Calculated properties

compound; symmetry; functional; result; experiment
ZrPt2Ba3O9; P63/mmc; r2SCAN; "energy above hull 0.0 meV/atom; cohesive energy 5.63 eV/atom; density 8.02 g/cm³; formation energy with spin-orbit coupling -2.391 eV/atom"; -
C17H12BrNO; P-1; r²SCAN+rVV10; "energy above hull 212 meV/atom; cohesive energy 5.32 eV/atom; density 1.69 g/cm³"; -
CoRuF6; P1; r²SCAN+U; "energy above hull 8 meV/atom; density 4.72 g/cm³"; -
Rb3B6O10Br; R3m; r2SCAN; "energy above hull 4 meV/atom; cohesive energy 5.98 eV/atom; density 3.36 g/cm³"; -
Ga2SeS2; Cc; r2SCAN; "energy above hull 2 meV/atom; cohesive energy 3.60 eV/atom; density 4.03 g/cm³"; -
MgO; Ibam; r2SCAN; "energy above hull 91 meV/atom; cohesive energy 5.16 eV/atom; density 2.96 g/cm³"; MgO (Fm-3m): cohesive energy 239 kcal/mol, density 3.584 g/cm³ (X-ray diffraction)
NbMo2O6; P42nm; r²SCAN+U; "energy above hull 10 meV/atom; density 5.94 g/cm³"; -
HgAsBr; P21/m; r²SCAN+rVV10; "energy above hull 60 meV/atom; cohesive energy 2.03 eV/atom; density 6.56 g/cm³; formation energy with spin-orbit coupling -0.269 eV/atom"; -
PbTl2Rb2Br6; C2/m; r²SCAN+rVV10; "energy above hull 48 meV/atom; cohesive energy 2.99 eV/atom; density 4.93 g/cm³; formation energy with spin-orbit coupling -1.267 eV/atom"; -
CdPbK2O4; P2/m; r2SCAN; "energy above hull 0.0 meV/atom; cohesive energy 3.50 eV/atom; density 6.22 g/cm³; formation energy with spin-orbit coupling -1.355 eV/atom"; -
double perovskite WCdBa2O6; Fm-3m; r2SCAN; "energy above hull 0.0 meV/atom; cohesive energy 5.66 eV/atom; density 7.57 g/cm³; formation energy with spin-orbit coupling -2.636 eV/atom"; -
Ga2IrRhMn2Ti2; P-4m2; r2SCAN; "energy above hull 44 meV/atom; cohesive energy 4.87 eV/atom; density 9.25 g/cm³; formation energy with spin-orbit coupling -0.608 eV/atom"; -
FeP4; C2/c; r2SCAN; "energy above hull 14 meV/atom; cohesive energy 3.98 eV/atom; density 4.11 g/cm³"; FeP4 (monoclinic, P21/c): density 4.13 g/cm³ (298 K, X-ray density)
Ir2TlF11; Ibam; r2SCAN; "energy above hull 20 meV/atom; cohesive energy 3.58 eV/atom; density 5.33 g/cm³; formation energy with spin-orbit coupling -1.728 eV/atom"; -
ThH2Se; Pmmn; r2SCAN; "energy above hull 0.0 meV/atom; cohesive energy 4.48 eV/atom; density 8.73 g/cm³; formation energy with spin-orbit coupling -1.196 eV/atom"; -
NiHg2CuF8; P-1; r²SCAN+U; "energy above hull 53 meV/atom; density 7.12 g/cm³; formation energy with spin-orbit coupling -1.792 eV/atom"; -